Compound  Symmetry  Functional  Result
Tl2PbCl2F2  I4/mmm  r²SCAN+rVV10  volume of the conventional unit cell (14 atoms) 360.5 Å³; volume per atom 25.75 Å³
NiMnGe  P$\bar{6}$2m, no. 189  r2SCAN meta-GGA  volume of the conventional unit cell (Z = 3) 119.2 Å³
SnAg$_{2}$BaS$_{4}$  I222, no. 23  r2SCAN meta-GGA  volume of the conventional unit cell (Z = 2) 406.0 Å³; volume per atom 25.38 Å³
Zr$_{2}$HfSiO$_{8}$  Pmmm, no. 47  MACE-MPA-0 (machine-learned potential)  volume of the conventional unit cell (Z = 1) 143.1 Å³